Computed values

1. DyZnAsO [R-3m], interstitial H: r2SCAN, against HSE06's band edges H⁺ interstitial formation energy at the valence band edge 1.79 eV
2. RbKCu2Te2 [Cm], interstitial H: the study of a defect (r2SCAN, against HSE06's band edges) H⁺ interstitial formation energy at the valence band edge 1.80 eV